DFT results

## rhombohedral MgTi2VO6 in #146, 300 K
r2SCAN+U results
lattice thermal conductivity (a): 12 W/(m K)
lattice thermal conductivity (b): 12 W/(m K)
lattice thermal conductivity (c): 13 W/(m K)

## Ba2CoSi2O7 in C2/c, at 300 K
r2SCAN+U results
lattice thermal conductivity: 2.8 W/(m K)
isotopically pure lattice thermal conductivity: 2.8 W/(m K)
lattice thermal conductivity in 100 nm grains: 2.1 W/(m K)
lattice thermal diffusivity: 1.4 mm²/s
isochoric heat capacity: 2.00 MJ/(m³ K)
heat capacity weighted anharmonic linewidth percent of frequency: 2.7

## orthorhombic ordered Ba0.8Sr0.2S in #71, 600 K
r2SCAN+rVV10 results
lattice thermal conductivity: 2.4 W/(m K)
isotopically pure lattice thermal conductivity: 2.4 W/(m K)
lattice thermal conductivity in 100 nm grains: 1.6 W/(m K)
lattice thermal diffusivity: 1.9 mm²/s
isochoric heat capacity: 1.30 MJ/(m³ K)
heat capacity weighted anharmonic linewidth percent of frequency: 5.7

## monoclinic AgCdInS3 in #8, 300 K
r2SCAN+rVV10 results
lattice thermal conductivity (a): 0.92 W/(m K)
lattice thermal conductivity (b): 1.4 W/(m K)
lattice thermal conductivity (c): 0.90 W/(m K)

## monoclinic Cs2CaThTe4 in #10, 300 K
r2SCAN+rVV10 results
lattice thermal conductivity: 1.5 W/(m K)
isotopically pure lattice thermal conductivity: 1.5 W/(m K)
lattice thermal conductivity in 100 nm grains: 1.1 W/(m K)
lattice thermal diffusivity: 1.5 mm²/s
isochoric heat capacity: 0.99 MJ/(m³ K)
heat capacity weighted anharmonic linewidth percent of frequency: 1.9

## GeO2 in I-42d, at 600 K
r2SCAN results
lattice thermal conductivity: 3.9 W/(m K)
isotopically pure lattice thermal conductivity: 4.0 W/(m K)
lattice thermal conductivity in 100 nm grains: 3.4 W/(m K)
lattice thermal diffusivity: 1.7 mm²/s
isochoric heat capacity: 2.30 MJ/(m³ K)
heat capacity weighted anharmonic linewidth percent of frequency: 4.3

## monoclinic Ge3AsP2 in #12, 300 K
r2SCAN+rVV10 results
lattice thermal conductivity: 20 W/(m K)
isotopically pure lattice thermal conductivity: 22 W/(m K)
lattice thermal conductivity in 100 nm grains: 8.7 W/(m K)
lattice thermal diffusivity: 12 mm²/s
isochoric heat capacity: 1.67 MJ/(m³ K)
heat capacity weighted anharmonic linewidth percent of frequency: 0.34

## MgCdS2 in Pna21, at 300 K
r2SCAN results
lattice thermal conductivity (a): 6.7 W/(m K)
lattice thermal conductivity (b): 7.0 W/(m K)
lattice thermal conductivity (c): 7.2 W/(m K)

## L10 NiCu in #123, 300 K
r2SCAN results
remark: metallic, and in good metals electrons carry most of the heat; the lattice part leaves out scattering by electrons, so may be too high
lattice thermal conductivity: 22 W/(m K)
isotopically pure lattice thermal conductivity: 24 W/(m K)
lattice thermal conductivity in 100 nm grains: 19 W/(m K)
lattice thermal diffusivity: 6.3 mm²/s
isochoric heat capacity: 3.52 MJ/(m³ K)
heat capacity weighted anharmonic linewidth percent of frequency: 1.1

## Cd4TeSeS2 in I-42m, at 300 K
r2SCAN+rVV10 results
lattice thermal conductivity (a): 4.4 W/(m K)
lattice thermal conductivity (b): 4.4 W/(m K)
lattice thermal conductivity (c): 3.9 W/(m K)

## rhombohedral Zn2GaSbO6 in #146, 600 K
r2SCAN results
lattice thermal conductivity: 3.6 W/(m K)
isotopically pure lattice thermal conductivity: 3.6 W/(m K)
lattice thermal conductivity in 100 nm grains: 2.8 W/(m K)
lattice thermal diffusivity: 0.97 mm²/s
isochoric heat capacity: 3.68 MJ/(m³ K)
heat capacity weighted anharmonic linewidth percent of frequency: 5.4

## monoclinic Mg2VO3(PO4) in #8, 300 K
r2SCAN results
lattice thermal conductivity (a): 2.7 W/(m K)
lattice thermal conductivity (b): 2.7 W/(m K)
lattice thermal conductivity (c): 3.1 W/(m K)

## tetragonal Sr2FeO3Br in #129, 600 K
r2SCAN+U+rVV10 results
lattice thermal conductivity (a): 2.7 W/(m K)
lattice thermal conductivity (b): 2.7 W/(m K)

## rhombohedral ordered Mg0.5Zn0.5Te in #160, 300 K
r2SCAN+rVV10 results
lattice thermal conductivity: 9.6 W/(m K)
isotopically pure lattice thermal conductivity: 9.9 W/(m K)
lattice thermal conductivity in 100 nm grains: 4.8 W/(m K)
lattice thermal diffusivity: 7.5 mm²/s
isochoric heat capacity: 1.28 MJ/(m³ K)
heat capacity weighted anharmonic linewidth percent of frequency: 0.95

## double perovskite Ca2FeOsO6 in #14, 600 K
r2SCAN+U results
lattice thermal conductivity (a): 2.9 W/(m K)
lattice thermal conductivity (b): 2.8 W/(m K)
lattice thermal conductivity (c): 3.1 W/(m K)

## tetragonal BaPr2CoS5 in #140, 300 K
r2SCAN results
lattice thermal conductivity (a): 1.5 W/(m K)
lattice thermal conductivity (b): 1.5 W/(m K)
lattice thermal conductivity (c): 1.5 W/(m K)

## Ba2VS3F2 in Pnma, at 300 K
r2SCAN results
lattice thermal conductivity: 2.3 W/(m K)
isotopically pure lattice thermal conductivity: 2.4 W/(m K)
lattice thermal conductivity in 100 nm grains: 1.6 W/(m K)
lattice thermal diffusivity: 1.4 mm²/s
isochoric heat capacity: 1.64 MJ/(m³ K)
heat capacity weighted anharmonic linewidth percent of frequency: 2.2

## rhombohedral RbTbSe2 in #166, 600 K
r2SCAN+rVV10 results
lattice thermal conductivity (a): 1.9 W/(m K)
lattice thermal conductivity (b): 1.9 W/(m K)
lattice thermal conductivity (c): 1.1 W/(m K)

## Cu4HfS4 in I-42m, at 300 K
r2SCAN results
lattice thermal conductivity (a): 1.5 W/(m K)
lattice thermal conductivity (b): 1.5 W/(m K)
lattice thermal conductivity (c): 1.1 W/(m K)

## triclinic BaH2SiP4O14 in #2, 600 K
r2SCAN results
lattice thermal conductivity (b): 1.9 W/(m K)
lattice thermal conductivity (c): 1.1 W/(m K)

## FeScTeO6 in P42nm, at 300 K
r2SCAN+U results
lattice thermal conductivity: 14 W/(m K)
isotopically pure lattice thermal conductivity: 15 W/(m K)
lattice thermal conductivity in 100 nm grains: 8.4 W/(m K)
lattice thermal diffusivity: 5.4 mm²/s
isochoric heat capacity: 2.70 MJ/(m³ K)
heat capacity weighted anharmonic linewidth percent of frequency: 1.3

## rhombohedral NiMnCr2O6 in #146, 300 K
r2SCAN+U results
lattice thermal conductivity (a): 29 W/(m K)
lattice thermal conductivity (b): 29 W/(m K)
lattice thermal conductivity (c): 29 W/(m K)

## rhombohedral MgCo2SbO6 in #146, 300 K
r2SCAN+U results
lattice thermal conductivity (a): 16 W/(m K)
lattice thermal conductivity (b): 16 W/(m K)
lattice thermal conductivity (c): 11 W/(m K)

## monoclinic Hf(AsO4)F in #12, 300 K
r2SCAN results
lattice thermal conductivity (a): 5.0 W/(m K)
lattice thermal conductivity (b): 4.6 W/(m K)
lattice thermal conductivity (c): 4.4 W/(m K)

## La2SiO4Te in Pbcm, at 300 K
r2SCAN results
lattice thermal conductivity: 2.5 W/(m K)
isotopically pure lattice thermal conductivity: 2.6 W/(m K)
lattice thermal conductivity in 100 nm grains: 2.0 W/(m K)
lattice thermal diffusivity: 1.3 mm²/s
isochoric heat capacity: 1.91 MJ/(m³ K)
heat capacity weighted anharmonic linewidth percent of frequency: 1.6

## La15GdO24 in C2, at 300 K
r2SCAN results
lattice thermal conductivity: 6.1 W/(m K)
isotopically pure lattice thermal conductivity: 6.1 W/(m K)
lattice thermal conductivity in 100 nm grains: 3.5 W/(m K)
lattice thermal diffusivity: 3.1 mm²/s
isochoric heat capacity: 1.97 MJ/(m³ K)
heat capacity weighted anharmonic linewidth percent of frequency: 2.3

## orthorhombic LiCaBi in #62, 600 K
r2SCAN+rVV10 results
lattice thermal conductivity: 1.5 W/(m K)
isotopically pure lattice thermal conductivity: 1.5 W/(m K)
lattice thermal conductivity in 100 nm grains: 1.2 W/(m K)
lattice thermal diffusivity: 0.95 mm²/s
isochoric heat capacity: 1.59 MJ/(m³ K)
heat capacity weighted anharmonic linewidth percent of frequency: 3.9

## monoclinic BaMo2(P2O7)2 in #15, 300 K
r2SCAN+U results
lattice thermal conductivity (a): 1.7 W/(m K)
lattice thermal conductivity (b): 1.0 W/(m K)
lattice thermal conductivity (c): 1.6 W/(m K)

## Lu2CdSe4 in Fd-3m, at 600 K
r2SCAN+rVV10 results
lattice thermal conductivity: 1.8 W/(m K)
isotopically pure lattice thermal conductivity: 1.8 W/(m K)
lattice thermal conductivity in 100 nm grains: 1.1 W/(m K)
lattice thermal diffusivity: 1.2 mm²/s
isochoric heat capacity: 1.51 MJ/(m³ K)
heat capacity weighted anharmonic linewidth percent of frequency: 3.8

## trigonal Sr3Mn2TiO9 in #164, 600 K
r2SCAN+U results
lattice thermal conductivity: 4.3 W/(m K)
isotopically pure lattice thermal conductivity: 4.3 W/(m K)
lattice thermal conductivity in 100 nm grains: 3.8 W/(m K)
lattice thermal diffusivity: 1.2 mm²/s
isochoric heat capacity: 3.44 MJ/(m³ K)
heat capacity weighted anharmonic linewidth percent of frequency: 5.8

## tetragonal CuAlGeTe4 in #82, 600 K
r2SCAN+rVV10 results
lattice thermal conductivity: 2.5 W/(m K)
isotopically pure lattice thermal conductivity: 2.6 W/(m K)
lattice thermal conductivity in 100 nm grains: 1.7 W/(m K)
lattice thermal diffusivity: 1.8 mm²/s
isochoric heat capacity: 1.40 MJ/(m³ K)
heat capacity weighted anharmonic linewidth percent of frequency: 4.5

## alpha-Y2Si2O7 in P-1, at 600 K
r2SCAN results
lattice thermal conductivity: 1.5 W/(m K)
isotopically pure lattice thermal conductivity: 1.5 W/(m K)
lattice thermal conductivity in 100 nm grains: 1.5 W/(m K)
lattice thermal diffusivity: 0.49 mm²/s
isochoric heat capacity: 3.06 MJ/(m³ K)
heat capacity weighted anharmonic linewidth percent of frequency: 4.4